Simulation summary

Task: estimate the DFT (PBE) result for cubic La3Lu in Pm-3m.
Answer: unit-cell volume (4 atoms) 140.0 Å³

Q: What does r2SCAN meta-GGA give for orthorhombic Li3Al2H8(BH4) in Pnma?
A: The unit-cell volume is 918.0 Å³ and the number of formula units Z is 4.

Q: What does DFT (PBEsol) give for triclinic AlGa3PAs2Sb in P1?
A: The unit-cell volume is 187.5 Å³ and the number of formula units Z is 1.

Q: What does vdW-DF2 give for rhombohedral Ca2Cu3Si in R-3m?
A: The unit-cell volume (hexagonal axes) is 337.4 Å³, the number of atoms in the cell is 18 and the volume per atom is 18.75 Å³.

Task: estimate the r2SCAN meta-GGA result for trigonal CaCu2ThS4 in P-3m1.
Answer: unit-cell volume 171.6 Å³ and number of atoms in the cell 8

Q: What does DFT-LDA give for β-tridymite SiO2 in P63/mmc?
A: The unit-cell volume is 203.6 Å³, the number of atoms in the cell is 12 and the volume per atom is 16.97 Å³.

Task: estimate the r2SCAN meta-GGA result for LaOs2B2 in Fddd.
Answer: unit-cell volume 615.2 Å³, number of formula units Z 8 and volume per atom 15.38 Å³

Q: What does r2SCAN meta-GGA give for tetragonal Sc5TiW2Zn4 in I4mm?
A: The unit-cell volume (24 atoms) is 434.0 Å³.

Task: estimate the r2SCAN meta-GGA result for monoclinic Ta7Si in P2/m.
Answer: unit-cell volume (32 atoms) 558.1 Å³

Q: What does r2SCAN meta-GGA give for tetragonal RuCu3Co5 in I-4m2?
A: The unit-cell volume is 246.7 Å³ and the number of formula units Z is 2.

Task: estimate the HSE06 hybrid DFT result for cubic CsPN2 in Fd-3m.
Answer: unit-cell volume (Z = 8) 437.6 Å³

Q: What does PET-OMAD-S (machine-learned potential) give for vacancy-ordered double perovskite cesium zirconium iodide?
A: The unit-cell volume (36 atoms) is 1522 Å³.

Task: estimate the rVV10 result for monoclinic Hf2ZrSSe5 in Cm.
Answer: unit-cell volume 457.7 Å³ and number of formula units Z 2

Task: estimate the CHGNet 0.3.0 (machine-learned potential) result for trigonal In3AlPAs3 in P3m1.
Answer: unit-cell volume 216.3 Å³, number of formula units Z 1 and volume per atom 27.04 Å³

Task: estimate the r2SCAN meta-GGA result for orthorhombic La5Mn3N8 in Cmcm.
Answer: unit-cell volume 969.0 Å³ and number of formula units Z 4

Q: What does DFT-LDA give for SrCu2SiTe4 in I222?
A: The unit-cell volume (Z = 2) is 420.8 Å³.

Q: What does r2SCAN meta-GGA give for cubic Ba2PdThO6 in Fm-3m?
A: The unit-cell volume is 616.8 Å³ and the number of formula units Z is 4.

Q: What does r2SCAN meta-GGA give for Cu2Si3P5 in I-4m2?
A: The unit-cell volume is 356.0 Å³ and the number of formula units Z is 2.

Task: estimate the DFT (PBEsol) result for monoclinic SrCa3O8 in P2.
Answer: unit-cell volume 156.0 Å³ and number of formula units Z 1

Q: What does PET-OMAD-S (machine-learned potential) give for Zn4SSe3 in P3m1?
A: The unit-cell volume is 172.6 Å³ and the number of formula units Z is 1.

Task: estimate the SevenNet-l3i5 (machine-learned potential) result for tetragonal TaNbSe5 in I4mm.
Answer: unit-cell volume 591.4 Å³ and number of atoms in the cell 14

Task: estimate the DFT (PBE) result for KNaCl2 in R-3m.
Answer: unit-cell volume (hexagonal axes, 12 atoms) 329.2 Å³

Q: What does r2SCAN+rVV10 give for trigonal Na2PoI6 in P-31m?
A: The unit-cell volume (Z = 1) is 354.0 Å³.

Task: estimate the SevenNet-l3i5 (machine-learned potential) result for hexagonal La2Ni3Si in P-6m2.
Answer: unit-cell volume 117.5 Å³ and number of atoms in the cell 6